Computed values

SrFeGe (P21/m) | r2SCAN | formation energy: -0.29 eV atom⁻¹
La(OH)3·H2O (Pmn21) | r2SCAN+D4 | formation energy ΔEcp relative to the most competing phases: 5 meV atom⁻¹
Ca1 Pb1 S2 (No. 166) | r2SCAN | theoretical density: 5.16 g/cm³ | formation energy ΔEcp relative to the most competing phases: 22 meV atom⁻¹ | cohesive energy per atom: 4.24 eV atom⁻¹
Cu1 N2 P1 (No. 166) | r2SCAN | ion-clamped dielectric constant (r²SCAN): 9.65
TaReO2(PO4)2 (P-1) | r2SCAN | theoretical density: 5.64 g/cm³ | formation energy ΔEcp relative to the most competing phases: 44 meV atom⁻¹ | cohesive energy per atom: 5.98 eV atom⁻¹
N3 Nb1 Ti2 (No. 139), (001) slab, 19.2-Å-thick slab | rVV10 | DOS within ~0.2 eV of EF: 0.461 states/eV per atom
ordered HgS0.5Te0.5 (No. 156) | rSCAN | cell volume per atom: 30.8 Å³ per atom
Al1 Cs1 Te2 (No. 122) | HSE06 | calculated band gap Eg: 3.03 eV